Simulation summary

Task: estimate the r²SCAN+D3(BJ) result for Ga2AlP3 [I-4m2, tetragonal].
Answer: volume of the conventional unit cell (Z = 2) 240.9 Å³

Q: What does PET-OMat-S (machine-learned potential) give for GeSi5P8 [Pm, monoclinic]?
A: The cell volume is 289.2 Å³ and the number of formula units Z is 1.

Q: What does DFT (PBEsol) give for Al4AsS3 [I4/mmm, tetragonal]?
A: The conventional cell volume (16 atoms) is 272.6 Å³ and the volume per atom is 17.04 Å³.

Task: estimate the MS2 result for IrSn2 [Fm-3m, cubic].
Answer: conventional cell volume (12 atoms) 253.3 Å³

Task: estimate the DFT (PBEsol) result for Ni4CuAgAl6 [C2/m, monoclinic].
Answer: unit-cell volume (24 atoms) 302.1 Å³

Task: estimate the r²SCAN+rVV10 result for TlOs3O9 [P6/mmm, hexagonal].
Answer: volume of the unit cell (13 atoms) 169.7 Å³

Task: estimate the r²SCAN+rVV10 result for Ni3Si [Pm-3m].
Answer: unit cell volume (4 atoms) 41.37 Å³

Task: estimate the PET-MAD-S 1.6 (machine-learned potential) result for Pt3Hg [Pm-3m].
Answer: cell volume (4 atoms) 65.92 Å³

Q: What does r²SCAN+rVV10 give for TmRhZrRuTe2 [R3m, rhombohedral]?
A: The cell volume (hexagonal axes) is 381.2 Å³ and the number of formula units Z is 3.

Q: What does r²SCAN+rVV10 give for Zr6MnBi2 [P-62m, hexagonal]?
A: The conventional cell volume is 201.7 Å³, the number of formula units Z is 1 and the volume per atom is 22.41 Å³.

Q: What does DFT (PBE) give for Li4Mn2As3 [I4/mmm]?
A: The unit cell volume (18 atoms) is 319.1 Å³ and the volume per atom is 17.73 Å³.

Q: What does DFT (PBEsol) give for K2H6GeO6 [R-3]?
A: The unit cell volume (hexagonal axes) is 425.4 Å³, the number of atoms in the cell is 45 and the volume per atom is 9.453 Å³.

Q: What does DFT (r2SCAN) give for ScFe8Al3 [P3m1, trigonal]?
A: The volume of the unit cell is 158.9 Å³ and the number of atoms in the cell is 12.

Task: estimate the DFT (r2SCAN) result for YbGa [I4/mmm, tetragonal].
Answer: cell volume V (16 atoms) 354.9 Å³

Task: estimate the DFT (r2SCAN) result for Ru2NbSi [Fm-3m].
Answer: unit cell volume (Z = 4) 227.5 Å³ and volume per atom 14.22 Å³

Q: What does DFT (r2SCAN) give for Mg8PtBi2 [C2/m]?
A: The unit cell volume (Z = 2) is 536.4 Å³ and the volume per atom is 24.38 Å³.

Task: estimate the WC result for SrCaPI [P4/mmm, tetragonal].
Answer: unit cell volume 120.8 Å³ and number of formula units Z 1

Task: estimate the DFT (r2SCAN) result for HfSnO4 [Cmmm, orthorhombic].
Answer: conventional cell volume (12 atoms) 147.6 Å³

Task: estimate the vdW-DF2 result for C1b MnPtSn.
Answer: cell volume V (12 atoms) 264.1 Å³

Task: estimate the DFT (PBEsol) result for Sc5Si3 [P63/mcm, hexagonal].
Answer: volume of the unit cell 305.0 Å³ and number of atoms in the cell 16

Task: estimate the MACE-MPA-0 (machine-learned potential) result for molybdenum tetraphosphide (MoP4) [C2/c, monoclinic].
Answer: unit-cell volume 319.1 Å³ and number of formula units Z 4

Task: estimate the SCAN result for Cs2AgGaCl6 [Fm-3m, cubic].
Answer: cell volume V (40 atoms) 1073 Å³

Task: estimate the HSEsol result for Sr8Ca15MgSb16 [Cm, monoclinic].
Answer: unit-cell volume 2805 Å³ and number of formula units Z 2

Q: What does r²SCAN+rVV10 give for Na2TeI6 [Fddd, orthorhombic]?
A: The cell volume is 2817 Å³ and the number of atoms in the cell is 72.